1. Hf3RhIr2Al3 (P-62m): r²SCAN field gradient Vzz (Rh) 9.71 ×10²¹ V/m², field gradient's asymmetry (Rh) 0.00
2. C12H13N2O8V (P-1): r2SCAN+rVV10 field gradient Vzz (V) 6.10 ×10²¹ V/m², field gradient's asymmetry (V) 0.18, quadrupole coupling size (V) 7.67 MHz, highest NQR line (V) 1.64 MHz
3. EuK2Si4O10 (P-1): r²SCAN field gradient Vzz (Eu) 17.9 ×10²¹ V/m², field gradient's asymmetry (Eu) 0.46, quadrupole coupling size (Eu) 391 MHz, highest NQR line (Eu) 113 MHz
4. Mg5Pd2Ag (Pbam): r²SCAN field gradient Vzz (Pd) 0.75 ×10²¹ V/m², field gradient's asymmetry (Pd) 0.60, quadrupole coupling size (Pd) 12.0 MHz, highest NQR line (Pd) 3.39 MHz, field gradient Vzz (Ag) -0.57 ×10²¹ V/m², field gradient's asymmetry (Ag) 0.11
5. Cs3TlU2Te6 (C2/m): r2SCAN+rVV10 field gradient Vzz (Tl) -2.61 ×10²¹ V/m², field gradient's asymmetry (Tl) 0.63
6. Y2LiNaS4 (Imma): r²SCAN field gradient Vzz (Na) 0.043 ×10²¹ V/m², field gradient's asymmetry (Na) 0.28, quadrupole coupling size (Na) 0.109 MHz, highest NQR line (Na) 0.055 MHz, field gradient Vzz (Li) -0.008 ×10²¹ V/m², field gradient's asymmetry (Li) 0.07
7. CuPdAs (I4mm): r²SCAN field gradient Vzz (Cu) -1.14 ×10²¹ V/m², field gradient's asymmetry (Cu) 0.00, quadrupole coupling size (Cu) 6.05 MHz, highest NQR line (Cu) 3.02 MHz, field gradient Vzz (As) -6.17 ×10²¹ V/m², field gradient's asymmetry (As) 0.00
8. In3Pt2Sc2Ge (Cm): r²SCAN field gradient Vzz (Ge) 6.21 ×10²¹ V/m², field gradient's asymmetry (Ge) 0.68, quadrupole coupling size (Ge) 29.4 MHz, highest NQR line (Ge) 4.71 MHz
9. CoCu2B2O6 (P21/c): r2SCAN+U field gradient Vzz (Co) 10.0 ×10²¹ V/m², field gradient's asymmetry (Co) 0.36, quadrupole coupling size (Co) 102 MHz, highest NQR line (Co) 21.5 MHz
10. HfK4Sb2F14 (P-1): r²SCAN field gradient Vzz (Hf) -3.77 ×10²¹ V/m², field gradient's asymmetry (Hf) 0.67, quadrupole coupling size (Hf) 307 MHz, highest NQR line (Hf) 62.7 MHz, field gradient Vzz (Sb) -33.9 ×10²¹ V/m², field gradient's asymmetry (Sb) 0.35
11. SnCa2Ba (Cmcm): r²SCAN field gradient Vzz (Ba) 12.3 ×10²¹ V/m², field gradient's asymmetry (Ba) 0.57, quadrupole coupling size (Ba) 69.9 MHz, highest NQR line (Ba) 36.8 MHz, field gradient Vzz (Ca) -0.51 ×10²¹ V/m², field gradient's asymmetry (Ca) 0.55
12. RuNiLaSi2 (I-4m2): r²SCAN field gradient Vzz (Si) -2.77 ×10²¹ V/m², field gradient's asymmetry (Si) 0.89
13. HfScY2P4 (P2/m): r²SCAN field gradient Vzz (Sc) 0.39 ×10²¹ V/m², field gradient's asymmetry (Sc) 0.68, quadrupole coupling size (Sc) 2.08 MHz, highest NQR line (Sc) 0.425 MHz, field gradient Vzz (Hf) 2.69 ×10²¹ V/m², field gradient's asymmetry (Hf) 0.83
14. HgAg3K3Br8 (R-3m): r2SCAN+rVV10 field gradient Vzz (K) -1.19 ×10²¹ V/m², field gradient's asymmetry (K) 0.29, quadrupole coupling size (K) 1.74 MHz, highest NQR line (K) 0.882 MHz, field gradient Vzz (Ag) 1.41 ×10²¹ V/m²
15. Fe4BaNaAs4 (Cmmm): r²SCAN field gradient Vzz (Na) 0.44 ×10²¹ V/m², field gradient's asymmetry (Na) 0.01, quadrupole coupling size (Na) 1.10 MHz, highest NQR line (Na) 0.549 MHz, field gradient Vzz (Ba) -5.10 ×10²¹ V/m², field gradient's asymmetry (Ba) 0.17
16. BaCl2F8 (I-4): r²SCAN field gradient Vzz (Cl) -77.1 ×10²¹ V/m², field gradient's asymmetry (Cl) 0.03, quadrupole coupling size (Cl) 152 MHz, highest NQR line (Cl) 76.2 MHz